DFT results

Crystal, Space group, Functional, Volume per atom [Å³ per atom]
K2CaZrO4, C2/m, r²SCAN, 15.1